DFT results

formula, space group, system, functional, result
RbB2PO6, "I-42d, No. 122", -, HSE06, calculated E_g (direct) 7.95 eV; calculated energy gap including spin-orbit interaction 7.95 eV
La3Rh4Ga4, I-43m, -, r2SCAN, mean Bader effective charge Q_B of La 1.44 e; mean Bader effective charge Q_B of Rh -0.98 e; mean Bader effective charge Q_B of Ga -0.10 e
IrSnCrO6, "P42nm, No. 102", -, r²SCAN+U, mean atomic volume 10.9 Å³ per atom
YTixMn1−xO3 (x = 0.75), "Pnma, No. 62", randomly mixed alloy, r²SCAN+U, mixing enthalpy -36.0 meV/atom; solid-solution interaction parameter W -0.961 eV per shared site; net spin moment m_s 0.35 μB/atom; mass density 5.28 g/cm^3; volume in excess of the Vegard's law prediction 1.4 %